Calculated properties

According to r²SCAN+rVV10, monoclinic RbAuSe$_3$ (C2/c, no. 15) has a volume of the conventional unit cell of 615.6 Å³ and a number of atoms in the cell of 20.
According to r²SCAN+rVV10, CsLaCdTe3 (Cmcm) has a volume of the conventional unit cell (24 atoms) of 944.2 Å³.